DFT results

formula, space group, theory, result
CoNi, #51, EAM (force field), cell volume 44.17 Å³; number of atoms in the cell 4
Y3Sc2Pt3, #193, r²SCAN, cell volume (Z = 2) 352.2 Å³
CdUO4, #166, r²SCAN, cell volume (hexagonal axes) 226.4 Å³; number of atoms in the cell 18
MgFeO3, #148, PBEsol, "cell volume (hexagonal axes, Z = 6) 284.7 Å³"